Calculated properties

tetragonal SnO, [110] axis strained by -3%, remaining dimensions unchanged
functional: r2SCAN+D3(BJ)
near-Fermi-level density of states (DOS, window half-width ≈ 0.2 eV): 0.048 states/eV per atom
E_strained − E_unstrained: 9.896 meV per atom
uniaxial stress σ (positive in tension): -6.254 GPa

Pd₃Al₂ in #194
functional: r2SCAN
bare Drude plasma energy: 3.61 eV
minimum unscreened ħω_p over polarizations: 3.31 eV
first (lowest) plasmon energy: 16.84 eV
−ε_1/ε_2 at 633 nm: 0.31
solar absorptance α_s (opaque): 36 %
visible light transmittance of a 10 nm film: 22 %

Cd2HgSeTe2 in Imm2
functional: r2SCAN+D3(BJ)
cell volume per atom: 32.6 Å^3/atom

Ag₇ZnF₁₂ in #148
functional: r2SCAN
elastic tensor component C15: -2.7 GPa

anatase TiO₂ in #141, lutetium incorporated on the titanium sublattice (Lu_{Ti}), 1/10 substitution
functional: r2SCAN
calculated width of the largest electronic gap close to E_F: 2.412 eV
calculated ε(lowest unoccupied) − ε(highest occupied): 0.000 eV
experimental value: undoped TiO2 (anatase, I41/amd): band gap 3.2 eV (bulk value)

magnetite (Fe₃O₄), (110) surface plane, half a layer of FeO₂ termination above Fe₂O₂
functional: r2SCAN
magnetization integrated within the sphere around each topmost Fe atom: 3.32 μ_B

ScIr₆Ga₅ in #71
functional: r2SCAN
partial DOS of Sc 3d states at E_F per eV and Sc atom: 0.18
partial DOS of Ir 5d states at E_F per eV and Ir atom: 0.41
partial DOS of Ga 4s states at E_F per eV and Ga atom: 0.016
partial DOS of Ga 4p states at E_F per eV and Ga atom: 0.090

NbW₂Mo₈ in #12
functional: PBEsol
cell volume per atom: 15.5 Å^3/atom

Na₃LiPu₂O₆ in #12
functional: r2SCAN+U
mean atoms-in-molecules (AIM) basin volume for Na: 8.4 Å³
mean atoms-in-molecules (AIM) basin volume for Li: 3.7 Å³
mean atoms-in-molecules (AIM) basin volume for Pu: 16.1 Å³
mean atoms-in-molecules (AIM) basin volume for O: 16.8 Å³

TaPtCu₄ in #216
functional: r2SCAN
ΔE_f: -0.20 eV per atom

AlSO₂Cl₃ in #2
functional: r2SCAN+rVV10
VB1–VB2 splitting: 0.01 eV

(001)-oriented V₂TiO₅ surface in #63, 4.9 Å thick layer
functional: PBEsol
work function: 3.58 eV

CaMg(AsO₄)F in #15, molybdenum incorporated on the arsenic sublattice (Mo_{As})
functional: DD-RSH-CAM
transition level ε(1+/0) measured from the VBM: 5.71 eV
transition level ε(1+/0) measured down from the CBM: 3.12 eV

Ba2NbS2Se2 in I4/mmm
functional: PET-OMat-S (machine-learned potential)
remark: without LO-TO splitting
top zone-centre optical mode: 342 cm⁻¹

EuZr(BO3)2 in R-3
functional: r2SCAN
magnetic moment per atom: 0.70 Bohr magnetons per atom

PdAlSn in #160
functional: r2SCAN
cell volume per atom: 18.6 Å^3/atom